Computed values

* Sc4OSe3 (Cmmm): HSE06 hybrid DFT volume 17.9 Å³ per atom
* Mg$_{3}$Pt (P6$_{3}$/mmc): r2SCAN meta-GGA unscreened plasma energy of free electrons 5.98 eV, least unscreened plasma energy over polarisations 5.80 eV, lowest plasmon 12.90 eV, plasmonic quality −ε1/ε2 at 633 nm 0.51, sunlight absorbed by an opaque piece 30 %, daylight through a 10 nm film 32 %